{"formula": "RhMo2Ti3", "sg": "P4/mmm", "xc": "r²SCAN", "remark": "metallic, and in good metals electrons carry most of the heat", "carrier thermal conductivity at 300 K according to the Wiedemann–Franz law [W/m-K]": 29, "B/G": 4.53, "longitudinal wave speed cL [km s⁻¹]": 5.58, "vt [km s⁻¹]": 2.31, "average speed of sound [km s⁻¹]": 2.61, "θ_Debye [K]": 313, "minimum phonon thermal conductivity [W/m-K]": 0.92}
{"formula": "Al3AgSc3Ge2", "sg": "P-62m", "xc": "r²SCAN", "remark": "metallic, and in good metals electrons carry most of the heat", "carrier thermal conductivity at 300 K according to the Wiedemann–Franz law [W/m-K]": 13, "B/G": 1.80, "longitudinal wave speed cL [km s⁻¹]": 5.95, "vt [km s⁻¹]": 3.36, "average speed of sound [km s⁻¹]": 3.74, "θ_Debye [K]": 425, "minimum phonon thermal conductivity [W/m-K]": 1.0}
{"formula": "Ti3InSe6", "sg": "R-3", "xc": "r²SCAN+rVV10", "remark": "metallic, and in good metals electrons carry most of the heat", "r²SCAN Wiedemann-Franz electronic thermal conductivity κel at 300 K [W/m-K]": 5.8, "B/G": 1.44, "longitudinal wave speed cL [km s⁻¹]": 3.30, "vt [km s⁻¹]": 1.98, "average speed of sound [km s⁻¹]": 2.19, "θ_Debye [K]": 222, "minimum phonon thermal conductivity [W/m-K]": 0.47}
{"formula": "Zr5Si4", "sg": "P41212", "xc": "r²SCAN", "remark": "metallic, and in good metals electrons carry most of the heat", "carrier thermal conductivity at 300 K according to the Wiedemann–Franz law [W/m-K]": 8.9, "B/G": 1.58, "longitudinal wave speed cL [km s⁻¹]": 6.75, "vt [km s⁻¹]": 3.96, "average speed of sound [km s⁻¹]": 4.39, "θ_Debye [K]": 494, "minimum phonon thermal conductivity [W/m-K]": 1.2}